DFT results

crystal & symmetry & case & method & remark & result \\
\hline
LaCrSbO$_{6}$ & Cc, no. 9 & - & r²SCAN+U & - & heat capacity C$_{v}$ at 50 K 27.9 J/(mol K); heat capacity C$_{v}$ at 100 K 67.5 J/(mol K); heat capacity C$_{v}$ at 200 K 130.5 J/(mol K); heat capacity C$_{v}$ at 298 K 167.4 J/(mol K); heat capacity C$_{v}$ at 600 K 207.0 J/(mol K); heat capacity C$_{v}$ at 1000 K 217.8 J/(mol K) \\
Ti2AgGa3 & Imm2 & - & r²SCAN & - & energy above the hull (EAH) 124 meV atom⁻¹; E$_{coh}$ per atom 3.76 eV/atom; DOS(E$_{F}$) 0.33 per eV per atom; γ$_{bare}$ 4.68 mJ/(mol K²); ρ$_{calc}$ 7.19 g/cm³ \\
La$_{6}$OsPt$_{2}$Cl$_{3}$ & C2/m, no. 12 & - & r²SCAN+rVV10 & - & energy above the hull (EAH) 0.0 meV atom⁻¹; E$_{coh}$ per atom 5.67 eV/atom; DOS(E$_{F}$) 0.64 per eV per atom; γ$_{bare}$ 18.1 mJ/(mol K²); ρ$_{calc}$ 7.41 g/cm³; spin-orbit-corrected formation energy per atom -1.471 eV/atom \\
melt-quenched amorphous Si$_{0.76}$B$_{0.24}$O$_{1.88}$ & - & - & r²SCAN+rVV10 & a learned potential made the glass & S$_{vib}$(300 K) 1.65 k_B per atom; ZPVE 110 meV atom⁻¹ \\
TiV$_{2}$C$_{3}$ & C2/m, no. 12 & - & r²SCAN & - & energy above the hull (EAH) 44 meV atom⁻¹; E$_{coh}$ per atom 6.83 eV/atom; DOS(E$_{F}$) 0.46 per eV per atom; γ$_{bare}$ 6.48 mJ/(mol K²); ρ$_{calc}$ 5.55 g/cm³ \\
CaFeMnP$_{2}$ & I$\bar{4}$m2, no. 119 & - & PBEsol+DMFT & - & γ 15.680 mJ/(mol K²) \\
NbCo$_{2}$Zn & Fm$\bar{3}$m, no. 225 & +2.4% biaxial strain in the (001) plane, other dimensions held & PBEsol+DMFT & - & γ 19.868 mJ/(mol K²) \\
tetragonal Li2SrSiTe4 & I-42m & - & r²SCAN+rVV10, harmonic & - & band-edge frequency ratio f$_{upper}$/f$_{lower}$ of the first phononic bandgap calculated with r2SCAN (1 if no gap exists) 1.12; r2SCAN ZPE 30.7 meV atom⁻¹; vibrational contribution to the entropy at 298 K using the r²SCAN functional 307.2 J/(mol K) \\